1. Cl9CoCu2Rb3 (space group P-3m1): r2SCAN+U nearest neighbours (Cu–Cl) 2.42 Å, nearest neighbours (Co–Cl) 2.44 Å, nearest neighbours (Rb–Cl) 3.44 Å
2. C2EuMgO6 (space group R-3): r²SCAN mean Bader basin volume (Eu) 18.5 Å³, mean Bader basin volume (Mg) 4.6 Å³, mean Bader basin volume (C) 3.2 Å³, mean Bader basin volume (O) 14.1 Å³
3. Ni15Ti4O24 (space group P-3m1): HSE sizes of the largest moments within atomic spheres (Ni) 1.71 μB, sizes of the largest moments within atomic spheres (O) 0.10 μB
4. La6Ge2TeSe3 (space group C2/m): r2SCAN+rVV10 states at the Fermi level per eV per atom of its element (La 5d) 0.52, states at the Fermi level per eV per atom of its element (La 4f) 0.076, states at the Fermi level per eV per atom of its element (Ge 4s) 0.001, states at the Fermi level per eV per atom of its element (Ge 4p) 0.12, states at the Fermi level per eV per atom of its element (Te 5s) 0.001, states at the Fermi level per eV per atom of its element (Te 5p) 0.060
5. Ge8Mn9Pd10 (space group R3m): r²SCAN bulk modulus 127 GPa
6. AlCoF5 (space group Immm): HSE formation energy -3.2 eV per atom
7. CuF2O2PbSr (space group Cmcm): SevenNet-l3i5 (machine-learned potential) formation energy -2.1 eV per atom
8. Rb3Se2TaTe2 (space group Fmm2): r2SCAN+rVV10 formation energy -1.1 eV per atom
9. LiO4Re (space group P-1): r²SCAN bulk over shear modulus 1.74, longitudinal sound speed 3.24 km/s, transverse sound speed 1.85 km/s, mean sound speed 2.05 km/s, Debye temperature 251 K, minimum lattice thermal conductivity 0.65 W/(m K)
10. ordered In0.2Al0.8Sb (space group Imm2), antimony-site vacancy, site 2b at 0 0.5 0.22: r2SCAN+rVV10 with HSE06 band edges (remark: further charges may be stable) zero phonon line (electron capture at charge +1) 0.97 eV, relaxation energy (electron capture at charge +1) 0.24 eV, mean phonon energy (electron capture at charge +1) 18 meV, lower bound on the Huang Rhys factor (electron capture at charge +1) 13.3, classical barrier to nonradiative capture (electron capture at charge +1) 0.56 eV, emission peak if radiative (electron capture at charge +1) 0.73 eV
11. MgTh8S17 (space group C2/m): r²SCAN volume 24 Å³ per atom
12. HfS5Te3V3 (space group P3m1): DFT-LDA calculated band gap 0.0 eV
13. Cr3Ge (space group Pm-3n): r²SCAN volume 13 Å³ per atom
14. K2ZnPd2O6 (space group C2/m): r²SCAN electron density of states mass 4.0 m_e, effective density of conduction states at 300 K 2e+20 per cm³, distance to the next conduction band 0.35 eV, hole mass 5.3 m_e, hole density of states mass 10 m_e, effective density of valence states at 300 K 8.3e+20 per cm³
15. NaPmSe2 (space group R-3m): r2SCAN+rVV10 formation energy -2.0 eV per atom
16. F8TlV (space group Amm2), +2% uniaxial strain along [001], other dimensions held: G0W0+BSE binding energy of the lowest direct exciton 2.362 eV, energy of the lowest bright exciton 3.531 eV
17. CsAlO2 (space group Fd-3m): r²SCAN bulk modulus 102 GPa
18. BiSb2SeY4 (space group P2/m): r2SCAN+rVV10 bulk modulus 68 GPa
19. ordered Ba0.5Ca0.5AgIn (space group P-3m1): r²SCAN states at the Fermi level 0.85 per eV per atom
20. ordered Ba0.5Sr0.5SeO4 (space group R-3): r²SCAN field gradient Vzz (Ba) -6.28 ×10²¹ V/m², field gradient's asymmetry (Ba) 0.00, quadrupole coupling size (Ba) 35.8 MHz, highest NQR line (Ba) 17.9 MHz, field gradient Vzz (Sr) -1.21 ×10²¹ V/m², field gradient's asymmetry (Sr) 0.00
21. CRh3Yb (space group Pm-3m): r²SCAN largest spin moment within a sphere 0.60 μB
22. Pd3Te4 (space group C2/m): r²SCAN elastic constant (C44) 27.1 GPa, elastic constant (C55) 25.7 GPa, elastic constant (C66) 20.2 GPa, elastic constant (C15) -12.3 GPa, elastic constant (C25) -1.1 GPa, elastic constant (C35) -1.9 GPa
23. Sc3AlN (space group Pm-3m): PET-OMAD-S (machine-learned potential) longitudinal speed of sound in a polycrystal 7.931 km/s, transverse speed of sound in a polycrystal 4.895 km/s, elastic Debye temperature 628.5 K
24. brannerite-type MgO6V2 (space group C2/m), at 600 K: r2SCAN+rVV10 frequency below which heat is carried (50%) 111 cm-1, frequency below which heat is carried (90%) 725 cm-1